CuIn2PSe2 (I-4m2), at 4 GPa | WC | lowest optical phonon at the zone centre (negative if imaginary): 33.20 cm⁻¹
Cu₃Bi (Pm3̄m, cubic) | r²SCAN | electrons per atom (filled shells, Cu 3d): 9.8 | band centre from the Fermi level (filled shells, Cu 3d): -3.12 eV | electrons per atom (filled shells, Bi 6s): 1.8 | band centre from the Fermi level (filled shells, Bi 6s): -11.46 eV | electrons per atom (filled shells, Bi 6p): 3.9 | band centre from the Fermi level (filled shells, Bi 6p): -4.18 eV
BN (F-43m), interstitial H, in the growth that favours it most | r2SCAN with HSE06 band edges | formation energy with Fermi level at valence band top (charge +1): 2.02 eV | formation energy with Fermi level at valence band top (charge 0): 6.18 eV | formation energy with Fermi level at valence band top (charge -1): 10.08 eV
NaRbBi₂Te₄ (C2, monoclinic) | SG4 (remark: doubtful: it includes the strain energy of another functional's geometry) | formation energy: -0.40 eV per atom
Ca3(BO3)As (P63/mmc) | r²SCAN | mean phonon frequency (Ca): 195 cm-1 | mean phonon frequency (B): 914 cm-1 | mean phonon frequency (As): 125 cm-1 | mean phonon frequency (O): 471 cm-1
Cu2InAlSe2S2 (C2) | r2SCAN shifted to the HSE06 gap | calculated onset above band gap: 0.04 eV | onset of direct absorption at 10 per μm: 2.83 eV | direct absorption at 589 nm: 4.2 per μm | efficiency of an ideal solar cell 0.5 μm thick by direct absorption: 26.6 %
silver aluminum sulfide(113) slab (P4̄m2, tetragonal) | r2SCAN+rVV10 | surface energy: 0.71 J/m²
C₁₂H₁₈Fe₃N₄O₁₈ (P1̄, triclinic) | r2SCAN+U+rVV10 | net magnetic moment: 0.07 μB per atom